compound & space group & system & functional & result \\
\hline
La$_{3}$AlO$_{6}$ & Cmc2$_{1}$ & antisite aluminum on the lanthanum sublattice, Wyckoff position 8b at (0.19, 0.39, 0.04), most favourable chemical potential limit for the defect & r²SCAN with HSE06 band edges & formation energy E$_{f}$ of the defect with charge +2 for a Fermi level at the top of the valence band -0.08 eV; formation energy E$_{f}$ of the defect with charge +1 for a Fermi level at the top of the valence band 1.38 eV; formation energy E$_{f}$ of the defect with charge 0 for a Fermi level at the top of the valence band 2.61 eV; formation energy E$_{f}$ of the defect with charge -1 for a Fermi level at the top of the valence band 7.36 eV; formation energy E$_{f}$ of the defect with charge -2 for a Fermi level at the top of the valence band 12.28 eV \\
CaAu2Ga3 & P6/mmm & - & TM & density of states within about 0.2 eV of the Fermi energy 0.283 states/eV per atom \\